Simulation summary

crystal  symmetry  functional  result
monoclinic Sr2Ni2Ru2Si3Ge  No. 5  PET-OMat-S (machine-learned potential)  E_form -0.58 eV per atom
triclinic Ni(O2)Cl  No. 2  HSE  calculated Eg (direct) 1.21 eV